{"formula": "Ge1 Hg1 Sb2", "sg": "I-42d", "xc": "r²SCAN", "unit-cell volume [Å³]": 505.0, "number of formula units Z": 4}
{"formula": "Pd", "sg": "Cmcm", "xc": "MACE-MPA-0 (machine-learned potential)", "cell volume V [Å³]": 62.45, "number of atoms in the cell": 4}
{"formula": "Al1 Ga1 In1 N3", "sg": "Imm2", "xc": "GGA-PBE", "unit cell volume [Å³]": 126.2, "number of atoms in the cell": 12, "volume per atom [Å³]": 10.52}
{"formula": "In1 Pd1 Pt1", "sg": "C2/m", "xc": "HSE", "unit cell volume [Å³]": 199.0, "number of formula units Z": 4}